Simulation summary

| formula | symmetry | method | calculated density [g/cm³] | E<sub>compound</sub> − E<sub>competing</sub> phases [meV/atom] | atomisation energy per atom [eV/atom] | experiment |
|---|---|---|---|---|---|---|
| rhombohedral K<sub>2</sub>Zr(BO<sub>3</sub>)<sub>2</sub> | R-3m | r2SCAN | 3.37 | -33 | 6.19 | - |
| orthorhombic germanium(II) sulfide | Cmcm | r2SCAN+rVV10 | 3.63 | 28 | 3.84 | GeS (Pnma): cohesive energy = 715 kJ/mol (heats of formation); GeS (amorphous): density = 3.31 g/cm³ (freshly precipitated powder) |